{"formula": "N-terminated diamond(001)–Mo3Si interface", "xc": "r²SCAN", "interfacial energy [J m⁻²]": 3.26}
{"formula": "monoclinic neodymium hydroxysulfate", "sg": "P2_1/c, #14", "case": "Hf-on-Nd substitution (Hf_{Nd}), in the growth that favours it most", "xc": "r2SCAN with HSE06 band edges", "defect formation energy with EF halfway between the VBM and CBM [eV]": 1.86}
{"formula": "monoclinic K3DyHo2O6", "sg": "C2/m, #12", "xc": "r²SCAN", "me* (DOS) [m₀]": 1.5, "electron effective density of states (Nc) at room temperature [cm^-3]": 4.5e+19, "energy distance from the lowest conduction band to the next [eV]": 0.76}
{"formula": "monoclinic Ca3SbP", "sg": "C2/m, #12", "xc": "r2SCAN+rVV10", "electron effective mass along [001] [m₀]": 0.67, "electron effective mass along the b axis [m₀]": 0.75, "electron effective mass m* parallel to the reciprocal axis a* [m₀]": 6.3}
{"formula": "skutterudite iridium triarsenide", "xc": "PBE", "effective isotropic shear modulus μ [GPa]": 84.5, "isotropic Young's modulus [GPa]": 208, "effective isotropic Poisson ratio": 0.232, "single-crystal elastic constant C11 [GPa]": 252, "single-crystal elastic constant C12 [GPa]": 68.2, "single-crystal elastic constant C13 [GPa]": 68.2}
{"formula": "hexagonal HfNiAl", "sg": "P-62m, #189", "xc": "derived from VASP (r2SCAN) and from the RPA on formation and cohesion (on r2SCAN's orbitals)", "unsigned error in the DFT E_form relative to RPA [eV/atom]": 0.071}
{"formula": "Rh4SnGe3", "sg": "Pm", "xc": "r²SCAN", "electron occupation of the 4s subshell per germanium atom": 1.4, "germanium 4s band centre (filled states only, Fermi level at zero) [eV]": -8.91, "electron occupation of the 4p subshell per germanium atom": 2.6, "germanium 4p band centre (filled states only, Fermi level at zero) [eV]": -3.60}
{"formula": "tetragonal CrNi12Si3", "sg": "P4/mmm, #123", "xc": "r²SCAN", "G [GPa]": 109, "elastic modulus [GPa]": 283, "ν": 0.29, "density [g/cc]": 8.29, "B [GPa]": 229, "AU": 0.66}
{"formula": "rhombohedral V5Ga2C3", "sg": "R-3m, #166", "xc": "r²SCAN", "real permittivity ε′ at 633 nm": 6.4, "ε2 at 633 nm": 19}
{"formula": "monoclinic ZnGeAsP", "sg": "Cc, #9", "case": "Ge monovacancy (V_{Ge}), in the growth that favours it most", "xc": "r2SCAN with HSE06 band edges", "E_f(q = 0, EF = E_VBM) [eV]": 1.66, "E_f(q = -1, EF = E_VBM) [eV]": 3.11, "E_f(q = -2, EF = E_VBM) [eV]": 4.28, "E_f(q = -3, EF = E_VBM) [eV]": 5.66, "E_f(q = -4, EF = E_VBM) [eV]": 7.03}
{"formula": "tetragonal BaPd2Bi2", "sg": "P4/nmm, #129", "xc": "r2SCAN+rVV10", "electron occupation of the 5p subshell per barium atom": 6.0, "barium 5p band centre (filled states only, Fermi level at zero) [eV]": -13.66, "electron occupation of the 4d subshell per palladium atom": 9.4, "palladium 4d band centre (filled states only, Fermi level at zero) [eV]": -2.92, "electron occupation of the 6s subshell per bismuth atom": 1.8, "bismuth 6s band centre (filled states only, Fermi level at zero) [eV]": -11.10}
{"formula": "monoclinic Na4GaI5", "sg": "C2/m, #12", "xc": "r²SCAN", "calculated VBM–CBM gap [eV]": 3.47}
{"formula": "(110) orthorhombic La2NiO4 surface", "sg": "Cmce, #64", "case": "outermost layer half a plane of Ni, subsurface La", "xc": "r2SCAN+U", "outward displacement of the outermost Ni atoms relative to the slab centre [Å]": -0.27}
{"formula": "trigonal WMoSe2S2", "sg": "P3m1, #156", "case": "at 300 K", "xc": "r2SCAN+rVV10", "cutoff frequency for 50% of the phonon heat transport [cm-1]": 88, "cutoff frequency for 90% of the phonon heat transport [cm-1]": 138}
{"formula": "ScCu2Ga4", "sg": "R-3m", "xc": "r²SCAN", "V/N [Å3/atom]": 15.7}
{"formula": "orthorhombic Mg2ZnSe2S", "sg": "Cmc2_1, #36", "xc": "r²SCAN", "calculated Eg (direct) [eV]": 3.13}